Simulation summary

Crystal	Symmetry	Case	Method	Remark	Result	lab value
ZnSiAsP	Cc	Zn vacancy	r2SCAN with HSE06 band edges	further charges may be stable	no-phonon line energy for electron trapping by the defect in charge state +2 1.30 eV; lattice reorganization energy λ (e⁻ capture, initial q = +2) 0.24 eV; average phonon energy ⟨ħω⟩ for electron trapping at a defect of charge +2 31 meV; Huang–Rhys factor S (lower bound, electron capture, q = +2) 7.7; classical NMP barrier (e⁻ capture, initial charge state +2) 1.21 eV; emission maximum assuming radiative electron capture by a center of charge +2 1.07 eV	-
tetragonal GeO₂(100) with a tetragonal Nb₄N₅(100) overlayer	-	-	r2SCAN+rVV10	-	shortest nearest-neighbor distance across the interface 2.12 angstrom; interface dipole -2.41 eV	-
CuNiBa₂	No. 160	cell parameters taken from Ba₂PtCu	r2SCAN	-	mean nearest-neighbour (NN) spacing 2.932 angstrom; ⟨d⟩ from the Ni site to its 3 NNs 2.599 angstrom	-
Sr₂OIBr	No. 46	+1.5% equibiaxial strain in (100)	r2SCAN	-	maximum first-shell bond length around bromine 3.239 angstrom	-
FeOHCl	No. 14	-	HSE06	-	calculated band gap Eg 3.99 eV	-
C₁₈H₁₅NO₅	No. 9	-	HSE06	-	calculated minimum vertical gap between the valence and conduction bands 4.12 eV; calculated band gap in the presence of spin-orbit coupling 4.12 eV	-
B2 ZnY	-	external pressure of 1 GPa	r2SCAN	-	calculated band gap Eg 0.00 eV	ZnY (Pm-3m) at ambient pressure: band gap = 0 eV (a metal, no gap)
Ag3Au4	I4/mmm	-	r2SCAN	-	unscreened plasma frequency 7.81 eV; rms electron group velocity at EF 12.8 ×10⁵ m/s; ρ·λ 10.5 ×10⁻¹⁶ Ω m²; lowest plasma frequency ωp 7.72 eV; maximum plasma energy ħω_p 7.99 eV; ρλ along the most favorable axis 10.3 ×10⁻¹⁶ Ω m²	-
WAlLuO₆	No. 149	-	PET-MAD-S 1.6 (machine-learned potential)	-	Voigt–Reuss–Hill shear modulus 86.79 GPa; polycrystalline Young's modulus (Hill) 222.3 GPa; elastic stiffness constant C11 333.1 GPa; elastic stiffness constant C12 133.0 GPa; elastic stiffness constant C13 107.0 GPa; elastic stiffness constant C33 210.6 GPa	-
Lu3Os	Pnma	-	r2SCAN	-	lutetium 5d density of states at the Fermi energy per eV per lutetium atom 0.61; lutetium 4f density of states at the Fermi energy per eV per lutetium atom 0.003; osmium 5d density of states at the Fermi energy per eV per osmium atom 0.23	-
RhCu₂BaF₈	No. 12	-	r2SCAN	has imaginary modes; may be too low, without LO-TO splitting	phonon cutoff frequency 529 cm⁻¹	-
Ir(001)/BeAl₂O₄(100) stack	-	-	r2SCAN+rVV10	this method failed a lab check: a work of adhesion's change between two substrates	reversible work per unit area to separate the interface into two free surfaces 1.99 J m-2; min(W_sep, 2γ_metal) 1.99 J m-2; Young–Dupré contact angle 116 degrees	-
Zn₄Mg	No. 12	Al on the Zn site (Al_Zn) (site 1 of 2), 1 out of 24	MACE-MPA-0 (machine-learned potential)	-	substitution energy 0.10 eV	-
Hf3S4Se2	P31m	-	LDA	-	ΔEf -1.58 eV/atom	-
SrZrP₂O₈	No. 2	electron transport	r2SCAN + spin-orbit coupling	The electrons are so heavy that they may hop rather than move in bands, which the calculation assumes	maximum PF/τ at room temperature 7.4 ×10¹⁰ W/(m K² s); maximum PF/τ at 600 K 10 ×10¹⁰ W/(m K² s); maximum PF/τ at 900 K 9.4 ×10¹⁰ W/(m K² s)	-
wurtzite CdSe	P63mc	Ti on Cd's site	r2SCAN+rVV10 with HSE06 band edges	-	no-phonon line energy for electron trapping by the defect in charge state +2 0.83 eV; lattice reorganization energy λ (e⁻ capture, initial q = +2) 0.30 eV; average phonon energy ⟨ħω⟩ for electron trapping at a defect of charge +2 23 meV; Huang–Rhys factor S (lower bound, electron capture, q = +2) 12.7; classical NMP barrier (e⁻ capture, initial charge state +2) 0.24 eV; emission maximum assuming radiative electron capture by a center of charge +2 0.53 eV	-
In₃Pt₂Ca	No. 224	-	r2SCAN	-	density of states at the Fermi level 0.57 per eV per atom	-
ThRuSi3	I4mm	-	r2SCAN	-	calculated band gap in the presence of spin-orbit coupling 0.00 eV	-
hexagonal Nb₂AlC(0001)/hexagonal ZnO(101̄0)	-	-	r2SCAN+rVV10 with HSE06 band edges	this method failed a lab check: a barrier's change between two metals on one substrate	electron Schottky barrier -0.0220 eV; hole Schottky barrier 2.54 eV	-
CrSnF4	I41md	-	r2SCAN+U	-	mean atomic volume 15.6 Å^3/atom	-
PtSc₂Si	No. 38	-	r2SCAN	-	wavelength at the reflectance minimum 450 nm; reflectivity at the dip 40 %	-
Mg3ZnO4	P-6m2	+1.5% biaxial strain in the (0001) plane, other dimensions held	rigid-ion Morse (force field)	-	E(ε) − E(0) 4.812 meV/atom; average in-plane normal stress (+ tensile, − compressive) 4.391 GPa	-
Re₃H	No. 162	-	Meep, on r2SCAN	-	wire-grid extinction ratio (ER) at λ = 365 nm 48.1 dB; TM transmittance of the wire-grid polarizer at 365 nm 58 %	-
Ni₃CoSc₂	No. 194	-	r2SCAN + spin-orbit coupling	-	orbital contribution to the Sc magnetic moment with spins oriented along the c axis -0.001 Bohr magnetons; orbital contribution to the Co magnetic moment with spins oriented along the c axis 0.085 Bohr magnetons; orbital contribution to the Ni magnetic moment with spins oriented along the c axis 0.017 Bohr magnetons; Co orbital magnetic moment (spin quantization axis along [120]) 0.068 Bohr magnetons	-